Compound  Space group  Theory  Result
Sc3Zr6Ga2Ge6Te  Pnma  r2SCAN+rVV10  volume of the unit cell (Z = 4) 1396 Å³; volume per atom 19.39 Å³
Cr5Al8  I4/m, no. 87  r2SCAN meta-GGA  volume of the unit cell (26 atoms) 385.6 Å³
InGaAl2P4  R3m, no. 160  DFT (PBEsol)  volume of the unit cell (hexagonal axes) 517.1 Å³; number of formula units Z 3; volume per atom 21.55 Å³
Ru2PtGa4  I4/mmm  r2SCAN meta-GGA  volume of the unit cell 212.9 Å³; number of formula units Z 2